Calculated properties

Q: What does PET-OMat-S (machine-learned potential) give for the cobalt nickel oxide CoNi3O4 [P2/m, #10]?
A: The unit cell volume (8 atoms) is 76.32 Å³.

Task: estimate the PET-OMat-S (machine-learned potential) result for Ruddlesden-Popper Ba2S4Zr.
Answer: unit cell volume 396.8 Å³, number of atoms in the cell 14 and volume per atom 28.35 Å³

Task: estimate the PBEsol result for chalcopyrite AgAlSe2 [I-42d].
Answer: unit cell volume 385.5 Å³ and number of atoms in the cell 16

Q: What does PBEsol give for NiGaPb2O6 [R3]?
A: The unit cell volume (hexagonal axes) is 354.7 Å³ and the number of formula units Z is 3.

Q: What does r2SCAN+rVV10 give for Ta15NbW16O87Te [Cm]?
A: The unit cell volume is 3751 Å³ and the number of atoms in the cell is 240.

Q: What does r2SCAN+rVV10 give for K8HI4Cl3 [R-3m]?
A: The unit cell volume (hexagonal axes, 48 atoms) is 1708 Å³ and the volume per atom is 35.58 Å³.

Q: What does r²SCAN give for the sodium lutetium antimonide Na3LuSb2 [P4_2/nmc, #137]?
A: The unit cell volume (12 atoms) is 375.2 Å³ and the volume per atom is 31.27 Å³.

Q: What does LDA give for the strontium lead zirconium oxide Sr2PbZrO6 [Fm-3m, #225]?
A: The unit cell volume is 574.5 Å³ and the number of atoms in the cell is 40.

Task: estimate the B3LYP result for ZrB12 [Fm-3m].
Answer: unit cell volume 406.1 Å³ and number of formula units Z 4

Task: estimate the CHGNet 0.3.0+D3(BJ) (machine-learned potential) result for the cadmium manganese sulfide Cd2MnS3 [Imm2, #44].
Answer: unit cell volume 282.3 Å³ and number of formula units Z 2

Q: What does PBE give for the cobalt nickel phosphide CoNi2P3 [Cmc2_1, #36]?
A: The unit cell volume is 292.8 Å³ and the number of formula units Z is 4.

Task: estimate the WC result for SnGe [F-43m].
Answer: unit cell volume 233.8 Å³, number of formula units Z 4 and volume per atom 29.22 Å³